Within DFT-r2SCAN, monoclinic Ta₂V₄Co₃C₃ [C2/c] is found to have a N(E_F) including spin-orbit coupling of 0.53 per eV per atom and a cohesive energy with SOC of 6.26 eV atom⁻¹.